First-principles data

compound; symmetry; system; theory; remark; result
Ta4CoP; P4/mcc; -; PBEsol + SOC; -; "electron phonon coupling lambda 0.28; three lowest branches share of lambda 9 %; superconducting temperature 0.00 K; superconducting temperature anisotropic 0.00 K; Sommerfeld coefficient with phonon enhancement 6.7 mJ/(K² mol of formula units); states of both spins at Fermi level 0.37 per eV per atom"
NbWTi2O8; Cmm2; neutral V_{O} (site 1 of 4), 24-atom cell; r2SCAN; -; density of states within about 0.4 eV of the Fermi level 0.334 states/eV per atom
RhTeBr; C2/m; two-dimensional (2D) nanosheet, 3 layers; r2SCAN+D3(BJ)-ATM; -; cleavage energy 0.3 J/m2
Ba2Nb2O7; Cmc21; C on O's site, site 4a at 0 0.4 0.28; r2SCAN with HSE06 band edges; further charges may be stable; "transition level above valence band (+4/+3) 1.96 eV; transition level below conduction band (+4/+3) 2.29 eV; transition level above valence band (+3/+2) 2.62 eV; transition level below conduction band (+3/+2) 1.63 eV; transition level above valence band (+2/-2) 2.75 eV; transition level below conduction band (+2/-2) 1.51 eV"
LiAg2CuCl4; Pmn21; -; r2SCAN; -; "energy above hull 39 meV/atom; cohesive energy 3.00 eV/atom; density 3.88 g/cm³"
BaMgVF6; P-31c; -; r2SCAN + SOC; -; "orbital moments (spins along c, V) -0.027 μB; orbital moments (spins along [1 −1 0], V) -0.026 μB"
KIrSe2; R3m; -; PBEsol; -; calculated band gap 0.8 eV
ScIrO4; P2_1/c; -; r2SCAN + SOC; -; "orbital moments (spins along [0.40 0 1], Ir) 0.139 μB; orbital moments (spins along [4 0 −1], Ir) 0.017 μB"
RuIr3Ga4; Pmmm; -; r2SCAN; -; "shear modulus 98.9 GPa; Young's modulus 261 GPa; Poisson ratio 0.32; density 14.5 g/cm³; hydrostatic bulk modulus 243 GPa; universal anisotropy index 0.06"
wurtzite gallium arsenide; P6_3mc; As_{i}, in the growth that favours it most; r2SCAN with HSE06 band edges; -; formation energy with Fermi level in mid gap 3.36 eV
1L-PtTe2/1L-WSeS; -; -; r2SCAN+rVV10; -; "binding energy 15.8 meV/Å²; spacing 3.59 Å; interface dipole -0.0834 eV"
InS2; R3m; -; r2SCAN; -; "spin polarisation of the current, negative for the minority spin 0.00 %; lowest plasma frequency of any direction 2.33 eV; highest plasma frequency of any direction 5.81 eV; resistivity times mean free path 16.5 10⁻¹⁶ Ω m²; resistivity times mean free path, along the best axis 8.2 10⁻¹⁶ Ω m²; resistivity times mean free path, along the worst axis 33.9 10⁻¹⁶ Ω m²"
MnZr(BO3)2; R-3; -; r2SCAN+U shifted to the HSE06 gap; -; "onset of direct absorption at 1 per μm 4.84 eV; calculated onset above band gap 0.07 eV; onset of direct absorption at 10 per μm 4.98 eV; direct absorption at 589 nm 0.00 per μm; efficiency of an ideal solar cell 0.5 μm thick by direct absorption 0.0 %"
Pd4PtIn; Cmmm; -; r2SCAN; -; "plasma frequency 4.66 eV; rms Fermi velocity 3.74 ×10⁵ m/s; resistivity times mean free path 10.4 ×10⁻¹⁶ Ω m²; lowest plasma frequency 4.14 eV; highest plasma frequency 5.24 eV; resistivity times mean free path along best axis 8.74 ×10⁻¹⁶ Ω m²"
Ba2LaSe3; P-3m1; -; r2SCAN+rVV10; -; "unscreened plasma energy of free electrons 2.70 eV; least unscreened plasma energy over polarisations 1.47 eV; lowest plasmon 1.30 eV; interband onset 0.40 eV; width of clear window above plasmon 0.10 eV; sunlight absorbed by an opaque piece 72 %"
CaRhIn4; Pmma; hole-type charge carriers; HSE06 + SOC; -; "Seebeck coefficient at 600 K (doping 1e+18 per cm³) 1 μV/K; Seebeck coefficient at 600 K (doping 1e+19 per cm³) 1 μV/K; Seebeck coefficient at 600 K (doping 1e+20 per cm³) 1 μV/K; Seebeck coefficient at 600 K (doping 1e+21 per cm³) -1 μV/K"
Ca2CrTaO6; P21/c; at 600 K; r2SCAN+U; -; "frequency below which heat is carried in 100 nm grains (50%) 85 cm-1; frequency below which heat is carried in 100 nm grains (90%) 296 cm-1"
KAg2YCl6; R3; -; r2SCAN+rVV10; -; distance to the next valence band 0.00 eV
Sr2CaAu; Cmcm; -; r2SCAN; -; "colour CIELAB (L*) 86; colour CIELAB (a*) -1; colour CIELAB (b*) 7; colour CIELAB (C*) 7"
Ru2Ir3; P2_1/m; -; r2SCAN; -; "states at the Fermi level per eV per atom of its element (Ru 4d) 0.99; states at the Fermi level per eV per atom of its element (Ir 5d) 0.88"
Ag5IF4; C2/m; -; r2SCAN; -; r2SCAN gap without the coupling 0.45 eV
Nb5AlC2; P-6m2; on the lattice of Zr5AlC2; MN12-SX; -; calculated band gap 0.0 eV
YCo2GeC; Cmcm; -; r2SCAN; -; "field gradient Vzz (Y) 3.27 ×10²¹ V/m²; field gradient's asymmetry (Y) 0.90; field gradient Vzz (Co) 4.38 ×10²¹ V/m²; field gradient's asymmetry (Co) 0.27; quadrupole coupling size (Co) 44.5 MHz; highest NQR line (Co) 9.46 MHz"
Li5NCl2; R-3m; -; r2SCAN; -; "electronic permittivity 3.39; lowest optical vibration at Γ 104 cm⁻¹; highest vibration at Γ, with the longitudinal shift 712 cm⁻¹"